* LuY3O6 (space group C2, No. 5): r2SCAN C44 76.6 GPa, C55 57.1 GPa, C66 76.6 GPa, C15 0.2 GPa, C25 0.0 GPa, C35 0.2 GPa
* CoThCl6 (space group P42/mcm): r²SCAN+U+rVV10 (remark: the magnetic order is undecided) maximum atomic magnetic moment μ_max 2.58 Bohr magnetons, μ_0M_s 0.00 T, energy gain of the FM state over the most stable alternative spin configuration 0.0 meV per magnetic atom
* Ge2Sn2TeSSe2 (space group Cm, No. 8): SevenNet-0 (machine-learned potential) (remark: doubtful: it relaxed to a cell whose proportions differ from the given one's by over 8%) incompressibility 17 GPa
* Na2SrInF8 (space group Pmmm): HSE06 largest magnitude of the magnetisation integrated over one F-centred atomic sphere 0.26 Bohr magnetons
* AgSnO(PO4) (space group C2/c, No. 15), V_O center, 8f position, fractional coordinates 0.18, 0.42, 0.9, with the compound's decomposition products as reservoirs: r²SCAN with HSE06 band edges (remark: further charges may be stable) energy of formation for net charge +2 with the electron chemical potential at the VBM 0.12 eV, energy of formation for net charge +1 with the electron chemical potential at the VBM 2.30 eV, energy of formation for net charge 0 with the electron chemical potential at the VBM 3.75 eV, energy of formation for net charge -1 with the electron chemical potential at the VBM 6.90 eV, energy of formation for net charge -2 with the electron chemical potential at the VBM 9.97 eV
* Hf3FeCo8 (space group R3m, No. 160): r2SCAN density of states at the Fermi level 0.65 per eV per atom
* RbKTl2Br4 (space group P2/m, No. 10): PBEsol incompressibility 18 GPa
* Li5MoO5 (space group C2/m), (11-2) surface: r2SCAN (remark: may be polar) surface energy 0.76 J m-2
* dicopper tin trisulfide (Cu2SnS3) (space group Cc, No. 9), hole transport: r²SCAN + SOC (remark: The undoped crystal's own electrons and holes change the coefficient by 10 μV/K or more up to 10¹⁹ per cm³ at 300 K, up to 10²⁰ at 600 K and up to 10²⁰ at 900 K, and the second set's often at heavier doping and lower temperature too. Those values, of which some even have their sign reversed, hang on the gap, and on giving electrons and holes the same relaxation time. r2SCAN usually makes a gap too narrow. HSE06 gives these bands a gap of 0.57 eV) peak thermoelectric power factor per relaxation time at 300 K 13 ×10¹⁰ W/(m K² s), peak thermoelectric power factor per relaxation time at 600 K 35 ×10¹⁰ W/(m K² s), peak thermoelectric power factor per relaxation time at 900 K 51 ×10¹⁰ W/(m K² s)
* HfO2 (space group Pbca), electrons: HSE06 + SOC thermoelectric power at 600 K and a carrier density of 1e+18 cm⁻³ -643 uV/K, thermoelectric power at 600 K and a carrier density of 1e+19 cm⁻³ -445 uV/K, thermoelectric power at 600 K and a carrier density of 1e+20 cm⁻³ -254 uV/K, thermoelectric power at 600 K and a carrier density of 1e+21 cm⁻³ -102 uV/K
* MnAu6Sn (space group P4/mmm, No. 123): r2SCAN formation energy -0.08 eV per atom
* MgGe2O5 (space group P-1, No. 2): r2SCAN incompressibility 157 GPa
* NbCoGe (space group Pnma, No. 62): r2SCAN volume 13.9 Å3/atom
* RbLi6VO6 (space group R-3m, No. 166): PBE+U magnetization M 0.00 Bohr magnetons per atom
* PtZn7 (space group Fm-3m, No. 225), Pd_Pt center, doped with 25% palladium: rev-vdW-DF2 density of states within about 0.4 eV of the Fermi energy 0.259 states/eV per atom
* W(110) on CuAlO2(01−12) (delafossite structure): r²SCAN+rVV10 (remark: this method failed its lab check) work of separation (WoS) 2.21 J m-2, work of adhesion (limited to the metal's work of cohesion) 2.21 J m-2, contact angle 116 deg